compound & space group & system & theory & remark & result \\
\hline
Zr4CN3 & R-3m, No. 166 & under 6 GPa pressure & PET-MAD-S 1.6 (machine-learned potential) & - & softest optical mode frequency at q = 0 (negative if unstable) 121.7 cm⁻¹ \\
ordered Cd0.5Zn0.5S0.75Te0.25 & R3m, No. 160 & - & SevenNet-l3i5 (machine-learned potential) & - & softest optical mode frequency at q = 0 (negative if unstable) 25.97 cm⁻¹ \\
Ga2AlP2Sb & Cm & - & LDA & - & softest optical mode frequency at q = 0 (negative if unstable) 70.26 cm⁻¹ \\
NbHf2SiC4 & P3m1 & - & r2SCAN & - & softest optical mode frequency at q = 0 (negative if unstable) 55.92 cm⁻¹ \\
SrPdCl6 & R-3, No. 148 & - & N12 & - & softest optical mode frequency at q = 0 (negative if unstable) 73.79 cm⁻¹; mean high-frequency relative permittivity 4.353; long-wavelength index of refraction (isotropic average) 2.086 \\
Ag2BC2 & I4/mmm, No. 139 & using the Mg2BC2 cell parameters & PET-OMat-S (machine-learned potential) & - & softest optical mode frequency at q = 0 (negative if unstable) 60.23 cm⁻¹ \\
Si3C & C2/m, No. 12 & - & PBEsol & - & softest optical mode frequency at q = 0 (negative if unstable) -55.21 cm⁻¹ \\
CdZn2S2Se & C222, No. 21 & (001) plane strained biaxially by +1% & Stillinger-Weber (force field) & doubtful: it relaxed to a cell whose proportions differ from the given one's by over 8% & softest optical mode frequency at q = 0 (negative if unstable) 61.14 cm⁻¹ \\
TaAu5 & C2/m, No. 12 & (001) plane strained biaxially by +3% & HSE06 & - & softest optical mode frequency at q = 0 (negative if unstable) 39.79 cm⁻¹ \\
ordered ZnSe0.5Te0.5 & P3m1, No. 156 & - & Stillinger-Weber (force field) & - & softest optical mode frequency at q = 0 (negative if unstable) 30.78 cm⁻¹ \\
arsenopyrite-type FeAsTe & - & under uniaxial strain of -3% in the [010] direction & PET-OMat-S (machine-learned potential) & - & softest optical mode frequency at q = 0 (negative if unstable) 99.61 cm⁻¹ \\
Bi2GeO5 & Cmc21, No. 36 & (001) plane strained biaxially by +2% & PBEsol & - & softest optical mode frequency at q = 0 (negative if unstable) 47.82 cm⁻¹; mean high-frequency relative permittivity 5.378; long-wavelength index of refraction (isotropic average) 2.319 \\